Computed values

r²SCAN predicts that V3MoCr4 (#47) has an E_hull of 84 meV/atom, an E_coh of 4.16 eV atom⁻¹, a DOS at E_F of 0.75 per eV per atom, a band value of the electronic specific heat coefficient of 14.16 mJ/(mol K²) and a theoretical density of 7.30 g cm⁻³. r2SCAN+U, quasi-harmonic to first order, at constant pressure, with the electrons' part, if any gives CuV6O15 (#1) a heat capacity at constant pressure at 300 K (r2SCAN+U) of 405 J/(mol K). r2SCAN+rVV10 predicts that GeOSe (P21/c) has a heat capacity C_v at 50 K of 19.8 J/(mol K), a heat capacity C_v at 100 K of 36.3 J/(mol K), a heat capacity C_v at 200 K of 54.0 J/(mol K), a heat capacity C_v at 298 K of 61.8 J/(mol K), a heat capacity C_v at 600 K of 70.5 J/(mol K) and a heat capacity C_v at 1000 K of 73.2 J/(mol K). r²SCAN predicts that K3MnZr2S6 (C2/m) has an E_hull of 30 meV/atom, an E_coh of 4.53 eV atom⁻¹, a DOS at E_F of 0.28 per eV per atom, a band value of the electronic specific heat coefficient of 8.0 mJ/(mol K²) and a theoretical density of 3.31 g cm⁻³. r²SCAN predicts that Mg2Cu (Fddd) has a heat capacity C_v at 50 K of 16.2 J/(mol K), a heat capacity C_v at 100 K of 43.5 J/(mol K), a heat capacity C_v at 200 K of 64.2 J/(mol K), a heat capacity C_v at 298 K of 69.6 J/(mol K), a heat capacity C_v at 600 K of 73.5 J/(mol K) and a heat capacity C_v at 1000 K of 74.4 J/(mol K). Measurements on it find a heat capacity of 73.86 J/(mol K) (290 to 373 K, mean over 17-100 C). PBEsol+DMFT gives Ti2Si3 (#194) a Sommerfeld parameter γ of 6.625 mJ/(mol K²). r2SCAN+rVV10 gives Cs3Ce2ZrS6 (#12) an E_hull of 59 meV/atom, an E_coh of 4.92 eV atom⁻¹, a DOS at E_F of 0.48 per eV per atom, a band value of the electronic specific heat coefficient of 13.6 mJ/(mol K²) and a theoretical density of 4.57 g cm⁻³. r²SCAN predicts that TiNbMo2 (P4/mmm) has an E_hull of 56 meV/atom, an E_coh of 5.66 eV atom⁻¹, a DOS at E_F of 1.33 per eV per atom, a band value of the electronic specific heat coefficient of 12.56 mJ/(mol K²) and a theoretical density of 8.53 g cm⁻³. r²SCAN predicts that WMo2 (#65) has an E_hull of 2 meV/atom, an E_coh of 6.41 eV atom⁻¹, a DOS at E_F of 0.49 per eV per atom, a band value of the electronic specific heat coefficient of 3.48 mJ/(mol K²), a theoretical density of 13.23 g cm⁻³ and a formation energy per atom including spin-orbit coupling of 0.002 eV atom⁻¹. PET-OMAD-S (machine-learned potential) gives CSi7 (#38) a lowest zone-center optical phonon frequency (negative if imaginary) of 66.09 cm⁻¹, a directionally averaged linear coefficient of thermal expansion (CTE) at 300 K of 0.992 ppm/K, an average Grüneisen parameter at 300 K of 0.161, a C_P(T = 300 K) of 153.28 J/(mol K) and a 298.15 K entropy of 147.20 J/(mol K). GGA-PBEsol gives lanthanum oxide (La2O3) (#167) a lowest zone-center optical phonon frequency (negative if imaginary) of 113.7 cm⁻¹, a directionally averaged linear coefficient of thermal expansion (CTE) at 300 K of 7.551 ppm/K, an average Grüneisen parameter at 300 K of 1.025, a C_P(T = 300 K) of 109.70 J/(mol K) and a 298.15 K entropy of 132.10 J/(mol K). Experiment gives La2O3 (P-3m1) a linear thermal expansion coefficient of 11.9 10⁻⁶/K (298 to 1053 K), a heat capacity of 108.78 J/(mol K) (298 K) and a standard entropy of 128.1 J/(mol K) (298 K). r²SCAN predicts that Ru2GeSb (#26) has an E_hull of 86 meV/atom, an E_coh of 4.91 eV atom⁻¹, a DOS at E_F of 0.29 per eV per atom, a band value of the electronic specific heat coefficient of 2.72 mJ/(mol K²), a theoretical density of 9.92 g cm⁻³ and a formation energy per atom including spin-orbit coupling of -0.153 eV atom⁻¹. r²SCAN predicts that ZrMnCoSi2 (#119) has an E_hull of 41 meV/atom, an E_coh of 5.24 eV atom⁻¹, a DOS at E_F of 0.34 per eV per atom, a band value of the electronic specific heat coefficient of 4.00 mJ/(mol K²) and a theoretical density of 6.04 g cm⁻³. r2SCAN+rVV10 gives C10H6CoN6NaO8 (P-1) a heat capacity C_v at 50 K of 74 J/(mol K), a heat capacity C_v at 100 K of 160 J/(mol K), a heat capacity C_v at 200 K of 278 J/(mol K), a heat capacity C_v at 298 K of 368 J/(mol K), a heat capacity C_v at 600 K of 560 J/(mol K) and a heat capacity C_v at 1000 K of 672 J/(mol K). r²SCAN gives Hf2Cu3 (#139) an E_hull of 67 meV/atom, an E_coh of 5.00 eV atom⁻¹, a DOS at E_F of 0.49 per eV per atom, a band value of the electronic specific heat coefficient of 5.75 mJ/(mol K²), a theoretical density of 11.67 g cm⁻³ and a formation energy per atom including spin-orbit coupling of -0.124 eV atom⁻¹. r2SCAN, harmonic gives ordered Sn0.25Ge0.5Si0.25 (#122) a r2SCAN vibrational entropy at 298 K of 30.9 J/(mol K), a largest vibrational wavenumber at the Brillouin-zone centre (r2SCAN, LO shift omitted) of 391 cm⁻¹, a frequency of the leading phonon instability in r²SCAN (negative, 0 if no mode is unstable) of 0 cm⁻¹, a lowest optical phonon frequency ω_opt(Γ) in r2SCAN (< 0 if imaginary) of 72 cm⁻¹, an average phonon frequency ⟨ω⟩ calculated with r2SCAN of 206 cm⁻¹ and a r2SCAN zero-point vibrational energy of 38.3 meV/atom.